First-principles data

crystal & space group & case & functional & result \\
\hline
Ba$_3$Mn$_{0.5}$V$_{1.5}$O$_8$ & R$\bar{3}$m & configurationally random alloy & r2SCAN+U & mean absolute spin magnetic moment within Mn atomic spheres 1.53 Bohr magnetons \\
V$_{1.25}$Cr$_{3.75}$Si$_3$ & I4/mcm & configurationally random alloy & r2SCAN & mean absolute spin magnetic moment within Cr atomic spheres 1.67 Bohr magnetons; mean absolute spin magnetic moment within V atomic spheres 0.56 Bohr magnetons \\
Pb0.938Fe0.062S & Fm-3m & random alloy & r2SCAN+rVV10 & mean absolute spin magnetic moment within Fe atomic spheres 3.37 Bohr magnetons \\